Computed values

PBEsol run on Li2 S7 Sr1 Ta2 (I4/mmm, tetragonal) finished: unit cell volume = 472.3 Å³, number of atoms in the cell = 24
MACE-MPA-0 (machine-learned potential) run on C2 Nb1 Ta1 (P4/mmm, tetragonal) finished: unit cell volume = 45.24 Å³, number of formula units Z = 1
r2SCAN run on Rb1 S2 Y1 (P-3m1, trigonal) finished: unit cell volume = 110.8 Å³, number of formula units Z = 1
SevenNet-l3i5 (machine-learned potential) run on Mg2Zn3O5 (R3m) finished: unit cell volume (hexagonal axes) = 370.4 Å³, number of formula units Z = 3, volume per atom = 12.35 Å³